DFT results

## Ge₅O₁₆Pb₇ (space group Pm, #6)
r²SCAN results
unit cell volume (28 atoms): 477.1 Å³

## CrO2 (space group R3m)
rev-vdW-DF2 results
unit cell volume (hexagonal axes, Z = 3): 86.37 Å³
volume per atom: 9.596 Å³